Compound, Space group, Theory, Remark, Result
trigonal CuAgIrRu, P3m1, PBE, -, conventional cell volume (4 atoms) 58.35 Å³
orthorhombic Mo2Ta2KSi8N16, Cmcm, r2SCAN, -, conventional cell volume 1429 Å³; number of formula units Z 4; volume per atom 12.32 Å³
CaPtAl, Pnma, r2SCAN, -, conventional cell volume 238.8 Å³; number of formula units Z 4
rhombohedral HfSnZn2O6, R3, PBEsol, -, "conventional cell volume (hexagonal axes, 30 atoms) 341.4 Å³"
trigonal ZnCuTe2, P3m1, r2SCAN, -, conventional cell volume 106.6 Å³; number of atoms in the cell 4
antifluorite K2Se, Fm-3m, PET-OMat-S (machine-learned potential), -, conventional cell volume (12 atoms) 466.7 Å³
orthorhombic Hg4CdSe5, Imm2, PET-OMat-S (machine-learned potential), -, conventional cell volume 612.8 Å³; number of formula units Z 2; volume per atom 30.64 Å³
monoclinic CuLi2Na2FrP2, C2/m, PBEsol, -, conventional cell volume (Z = 2) 385.4 Å³; volume per atom 24.09 Å³
hexagonal MoP, P-6m2, AM05, -, conventional cell volume 28.14 Å³; number of atoms in the cell 2
ScVH6, P4/mmm, PBEsol, -, conventional cell volume 44.72 Å³; number of formula units Z 1
tetragonal Cu2AgAsO4, I-42m, MACE-MPA-0 (machine-learned potential), doubtful: it relaxed to a cell whose proportions differ from the given one's by over 8%, conventional cell volume (Z = 2) 212.8 Å³
rhombohedral Nb2Ti2CN3, R-3m, r2SCAN, -, "conventional cell volume (hexagonal axes, 24 atoms) 247.0 Å³; volume per atom 10.29 Å³"
tetragonal Al2InCu3, P4/mmm, HSE12s, -, conventional cell volume 89.57 Å³; number of formula units Z 1
ScTaCo, P4/nbm, PBEsol, -, conventional cell volume 389.4 Å³; number of formula units Z 8
hexagonal YEuSi4N7, P6_3mc, PBE+U, -, conventional cell volume (26 atoms) 313.0 Å³
SnGeO2, P4/nmm, rev-vdW-DF2, -, conventional cell volume 128.3 Å³; number of atoms in the cell 8
trigonal W2B, P3_221, r2SCAN, -, conventional cell volume (18 atoms) 220.9 Å³
triclinic VHgLiO4, P1, r2SCAN, -, conventional cell volume 199.2 Å³; number of atoms in the cell 14
A15 AuNb3, -, PBEsol, -, conventional cell volume 138.6 Å³; number of formula units Z 2
orthorhombic GaCuSiSe4, Ama2, PET-OMat-S (machine-learned potential), -, conventional cell volume (28 atoms) 675.8 Å³
rhombohedral Al3Sr2Ge, R-3m, PBEsol, -, "conventional cell volume (hexagonal axes, 18 atoms) 402.0 Å³; volume per atom 22.34 Å³"
tetragonal Ga7InZn16Ag8S32, I-42m, r2SCANh, -, conventional cell volume 2648 Å³; number of formula units Z 2
SbRuO3, R3c, r2SCAN, -, "conventional cell volume (hexagonal axes, Z = 6) 359.3 Å³"
δ-SnAu, -, PET-OMAD-S (machine-learned potential), -, conventional cell volume 89.97 Å³; number of atoms in the cell 4